DFT results

DFT-r2SCAN run on RhWTa6 (I4/mmm, #139) finished: CIELAB lightness L* = 81, a* value = 2, b* (CIELAB color) = 3, CIELAB chroma = 4
r2SCAN+rVV10 run on Sn3AuAs (C2/m, #12) finished: CIELAB lightness L* = 78, a* value = 1, b* (CIELAB color) = 2, CIELAB chroma = 2
DFT-r2SCAN run on BaPtZn2Ge (I4mm) finished: CIELAB lightness L* = 82, a* value = -4, b* (CIELAB color) = 2, CIELAB chroma = 5
DFT-r2SCAN run on InZr4Si (P4/mcc, #124) finished: CIELAB lightness L* = 77, a* value = 0.00, b* (CIELAB color) = 7, CIELAB chroma = 7
DFT-r2SCAN run on Y2CoPtAl4 (Amm2) finished: CIELAB lightness L* = 78, a* value = 1, b* (CIELAB color) = 2, CIELAB chroma = 2
DFT-r2SCAN run on Ga2ZnPt2Sc (P-3m1, #164) finished: CIELAB lightness L* = 76, a* value = 2, b* (CIELAB color) = 5, CIELAB chroma = 6
DFT-r2SCAN run on Pt6RhHf (P4/mmm, #123) finished: CIELAB lightness L* = 83, a* value = -3, b* (CIELAB color) = 0.00, CIELAB chroma = 3
DFT-r2SCAN run on GaZn2Au4 (Cmcm, #63) finished: CIELAB lightness L* = 89, a* value = 1, b* (CIELAB color) = 2, CIELAB chroma = 2
DFT-r2SCAN run on Sn6Fe6Y (P6/mmm, #191) finished: CIELAB lightness L* = 77, a* value = 1, b* (CIELAB color) = 3, CIELAB chroma = 3
DFT-r2SCAN run on Au2Pd3Sc (Cmmm, #65) finished: CIELAB lightness L* = 77, a* value = -2, b* (CIELAB color) = 0.00, CIELAB chroma = 2
DFT-r2SCAN run on Mg2LaLiGe2 (P-3m1, #164) finished: CIELAB lightness L* = 75, a* value = -1, b* (CIELAB color) = 2, CIELAB chroma = 2
DFT-r2SCAN run on SnAgLu (P-62m, #189) finished: CIELAB lightness L* = 77, a* value = -3, b* (CIELAB color) = 0.00, CIELAB chroma = 3
DFT-r2SCAN run on CuSc4C2S (P-6m2, #187) finished: CIELAB lightness L* = 74, a* value = -3, b* (CIELAB color) = -3, CIELAB chroma = 4
DFT-r2SCAN run on Chevrel phase Mo6InSe8 (R-3, #148) finished: CIELAB lightness L* = 70, a* value = 2, b* (CIELAB color) = 0.00, CIELAB chroma = 2
DFT-r2SCAN run on Mn6Ta5Hf (Cmmm, #65) finished: CIELAB lightness L* = 81, a* value = 0.00, b* (CIELAB color) = -2, CIELAB chroma = 2
DFT-r2SCAN run on InNi6La12 (Im-3, #204) finished: CIELAB lightness L* = 80, a* value = 0.00, b* (CIELAB color) = 4, CIELAB chroma = 4
DFT-r2SCAN run on InAu4Pd3 (Immm, #71) finished: CIELAB lightness L* = 81, a* value = 0.00, b* (CIELAB color) = 3, CIELAB chroma = 3
DFT-r2SCAN run on Al4Pt2Ca (Pnma, #62) finished: CIELAB lightness L* = 85, a* value = -3, b* (CIELAB color) = 25, CIELAB chroma = 25
r2SCAN+rVV10 run on AgBi (P21/m) finished: CIELAB lightness L* = 85, a* value = -1, b* (CIELAB color) = 4, CIELAB chroma = 4
DFT-r2SCAN run on SrCaSn6 (P4/mmm) finished: CIELAB lightness L* = 93, a* value = -1, b* (CIELAB color) = 3, CIELAB chroma = 3
DFT-r2SCAN run on Ti4SiN2 (Cmcm, #63) finished: CIELAB lightness L* = 77, a* value = 1, b* (CIELAB color) = 8, CIELAB chroma = 8
r2SCAN+rVV10 run on BaSr2Ir (Cmcm) finished: CIELAB lightness L* = 74, a* value = 0.00, b* (CIELAB color) = 3, CIELAB chroma = 3
DFT-r2SCAN run on PtAgO3 (Fd-3m, #227) finished: CIELAB lightness L* = 51, a* value = -1, b* (CIELAB color) = -16, CIELAB chroma = 16
DFT-r2SCAN run on SrAu4In2Al (R-3m) finished: CIELAB lightness L* = 86, a* value = 0.00, b* (CIELAB color) = -3, CIELAB chroma = 3